Calculated properties

LiScPdGe in #216 / HSE06 / calculated electronic band gap: 0.8 eV
K2TbYSe4 in #10 / HSE06 (remark: 4f levels left out) / calculated electronic band gap: 2.7 eV
Al4SnSb2Te in #82 / r²SCAN+rVV10 / rigidity modulus: 29 GPa / Young's modulus E: 74 GPa
MoP in I41md / r²SCAN / Tc (μ* = 0.10): 5.1 K / Tc (μ* = 0.16): 1.9 K
ScMg12 in I4/mmm / r²SCAN / crystallographic density Dx: 1.86 g cm⁻³ / energy relative to the most stable decomposition products: 56 meV/atom / cohesive energy: 1.84 eV per atom / electronic DOS g(EF): 0.42 per eV per atom
Sc5Zn4Ga in P4/mmm / r²SCAN / real relative permittivity (n² − k²) at 633 nm: 0.45 / ε2 at 633 nm: 21
VPd5 in #65 / PBEsol / bulk modulus B: 210 GPa
NbS2/ML GaTe / r²SCAN+rVV10 / ideal work of separation (unrelaxed): 0.292 J/m2 / interfacial separation d_int: 3.39 Å / work function Φ of the contact: 6.29 eV / vacuum level with the sheet relative to that without it: -1.07 eV
Ca2Li3Ga in Cm / r²SCAN+SOC (remark: doubtful: it includes the strain energy of another functional's geometry) / formation energy from the elements: -0.2 eV per atom
CsYCdF6 in Imma / r²SCAN / cell volume per atom: 21 Å^3/atom
Hf2PtNiSi2 in R3m / PBEsol / lowest Γ-point phonon frequency excluding acoustic modes (imaginary reported as negative): 91.09 1/cm
RhI3 in #12 / r²SCAN+rVV10 / electric field gradient Vzz at Rh: 1.37 ×10²¹ V/m² / asymmetry parameter η of the Rh EFG tensor: 0.04
La8C3N in P63mc / r²SCAN / magnetization M: 0.0 μ_B/atom
Zr4AsP3 in #221 / PBEsol / crystallographic density Dx: 6.017 g cm⁻³ / avg. NN distance rNN: 2.639 Å / length of lattice vector a: 5.278 Å / average Zr-site bond length (6 nearest neighbors): 2.639 Å
PdAl2 in #189 / MACE-MPA-0 (machine-learned potential) (remark: without LO-TO splitting) / highest-frequency Γ mode without LO–TO splitting: 359 1/cm
Ag2Se in #63 / r²SCAN / width of the hyperbolic region: 0.11 eV / ⟨ε2^inter⟩ (800–2500 nm): 6.3